CuAl5 [P4/mmm]; LDA; volume of the unit cell 89.08 Å³; number of formula units Z 1
orthorhombic GeNBr [Pca21]; HSE06; unit cell volume 272.9 Å³; number of formula units Z 4
monoclinic CoZr2Sb [P21/m]; optPBE-vdW; cell volume V (Z = 2) 161.0 Å³
CaPtO3 [Cmcm]; HSE06; unit cell volume 227.0 Å³; number of formula units Z 4
trigonal Al2Ti6O [P-3m1]; PBEsol; unit cell volume 132.1 Å³; number of atoms in the cell 9
triclinic Nb2Ta15Hf2Bi5O54 [P1]; r2SCANh; unit-cell volume (Z = 1) 1007 Å³
orthorhombic ZnNa2Se2 [Ibam]; r2SCAN+rVV10; conventional cell volume (Z = 4) 462.4 Å³; volume per atom 23.12 Å³
Y2Sc3N5 [C2/m]; PET-MAD-S 1.6 (machine-learned potential); volume of the unit cell 254.2 Å³; number of formula units Z 2
triclinic Cu6Pt5Pd2NiCo2 [P1]; PBEsol; conventional cell volume (16 atoms) 205.6 Å³
NiSc7W12O48 [P1]; r2SCAN; unit-cell volume 1225 Å³; number of formula units Z 1
tetragonal CuNa2TlO2 [I4mm]; PET-MAD-S 1.6+D3(BJ) (machine-learned potential); unit cell volume 187.4 Å³; number of formula units Z 2
monoclinic LaAu3SiAl [P2/m]; PBEsol; unit cell volume (6 atoms) 114.2 Å³
Ca2RuN3 [Cmce]; r2SCAN; conventional cell volume 696.5 Å³; number of atoms in the cell 48
PtAu3 [P4/mmm]; HSE06; cell volume 67.52 Å³; number of formula units Z 1
Al2PAs [P3m1]; PBEsol; unit cell volume 86.81 Å³; number of atoms in the cell 4
monoclinic CoHF3 [P21/c]; r2SCAN+rVV10; volume of the conventional unit cell (Z = 4) 199.2 Å³
orthorhombic Pt2CuO6 [Pnnm]; r2SCAN; cell volume (18 atoms) 187.2 Å³
cubic CABB [Fm-3m]; PBEsol; volume of the conventional unit cell (Z = 4) 1400 Å³; volume per atom 35.00 Å³
Sr2AuCu [P21/m]; r2SCAN; unit cell volume (Z = 2) 230.7 Å³
TaRu2In [Fm-3m]; r2SCAN; unit-cell volume (Z = 4) 253.5 Å³
tetragonal Ga2CoMn5 [I-42d]; r2SCAN; conventional cell volume 414.7 Å³; number of formula units Z 4; volume per atom 12.96 Å³
trigonal Mo2W3HfN6 [P-3m1]; PBEsol; cell volume 121.5 Å³; number of atoms in the cell 12
cubic boron nitride [F-43m]; PBEsol0; cell volume V 46.13 Å³; number of atoms in the cell 8
Sr2AlTaO6 [P63mc]; HSE06; unit cell volume (20 atoms) 253.4 Å³; volume per atom 12.67 Å³